Task: estimate the r²SCAN result for MgSnO3 (I4/mcm).
Answer: field gradient Vzz (Mg) -2.33 ×10²¹ V/m², field gradient's asymmetry (Mg) 0.00, quadrupole coupling size (Mg) 11.2 MHz, highest NQR line (Mg) 3.36 MHz, field gradient Vzz (Sn) -5.97 ×10²¹ V/m² and field gradient's asymmetry (Sn) 0.00

Q: What does r2SCAN+rVV10 give for Li2Ba2CeSe5 (lithium barium cerium selenide) (C2/m)?
A: The field gradient Vzz (Li) is 0.084 ×10²¹ V/m², the field gradient's asymmetry (Li) is 0.49, the quadrupole coupling size (Li) is 0.081 MHz, the highest NQR line (Li) is 0.042 MHz, the field gradient Vzz (Ba) is 7.13 ×10²¹ V/m² and the field gradient's asymmetry (Ba) is 0.28.

Task: estimate the r²SCAN result for FeRu5Al4 intermetallic (P4/mmm).
Answer: field gradient Vzz (Fe) -0.51 ×10²¹ V/m² and field gradient's asymmetry (Fe) 0.95

Q: What does r²SCAN give for AgCu3S2 (silver copper sulfide) (Ibam)?
A: The field gradient Vzz (Ag) is 5.01 ×10²¹ V/m², the field gradient's asymmetry (Ag) is 0.21, the field gradient Vzz (S) is -2.57 ×10²¹ V/m², the field gradient's asymmetry (S) is 0.93, the quadrupole coupling size (S) is 4.31 MHz and the highest NQR line (S) is 2.45 MHz.

Q: What does r2SCAN+rVV10 give for CsCuZrTeS2 (Cmcm)?
A: The field gradient Vzz (Te) is -2.09 ×10²¹ V/m², the field gradient's asymmetry (Te) is 0.89, the field gradient Vzz (S) is 3.65 ×10²¹ V/m², the field gradient's asymmetry (S) is 0.63, the quadrupole coupling size (S) is 6.13 MHz and the highest NQR line (S) is 3.26 MHz.

Q: What does r²SCAN give for Mn4Zn5Ga2 intermetallic (P2/m)?
A: The field gradient Vzz (Ga) is 3.64 ×10²¹ V/m², the field gradient's asymmetry (Ga) is 0.82, the quadrupole coupling size (Ga) is 15.0 MHz and the highest NQR line (Ga) is 8.32 MHz.

Task: estimate the r²SCAN result for Nb4FeGe3 (I4/mcm).
Answer: field gradient Vzz (Nb) 3.59 ×10²¹ V/m², field gradient's asymmetry (Nb) 0.15, quadrupole coupling size (Nb) 27.8 MHz, highest NQR line (Nb) 4.63 MHz, field gradient Vzz (Fe) -4.97 ×10²¹ V/m² and field gradient's asymmetry (Fe) 0.00